Computed values

GaN; GFN1-xTB (tight binding); unit cell volume (Z = 2) 51.84 Å³
Ba2BiSbO5 (#4); MACE-MPA-0+D3(BJ) (machine-learned potential); unit cell volume (Z = 2) 331.3 Å³
In4(P2S6)3 (#14); r2SCAN+D3; unit cell volume 1254 Å³; number of atoms in the cell 56
Li2CaB6Te2 (#41); r2SCAN+rVV10; unit cell volume (Z = 4) 707.5 Å³; volume per atom 16.08 Å³
Eu3Ga8 (Immm); r²SCAN; unit cell volume 482.2 Å³; number of formula units Z 2; volume per atom 21.92 Å³
Au4Ag4Pb (#139); MACE-MPA-0 (machine-learned potential); unit cell volume (Z = 2) 346.2 Å³
Sr2Pd2Sn (#43); r²SCAN; unit cell volume (40 atoms) 1037 Å³; volume per atom 25.92 Å³
PbCdSnSe3 (Imm2); r²SCAN; unit cell volume (Z = 2) 320.6 Å³
Ti3B4 (Immm); HSE03; unit cell volume (Z = 2) 133.9 Å³; volume per atom 9.566 Å³
Cu2Ni3S4 (#215); r2SCAN+rVV10; unit cell volume 138.5 Å³; number of atoms in the cell 9
YNbN2S (#187); GGA-PBE; unit cell volume (Z = 2) 150.2 Å³; volume per atom 15.02 Å³
Hf2GaC (#166); MS-PBEl; unit cell volume (hexagonal axes) 192.3 Å³; number of atoms in the cell 12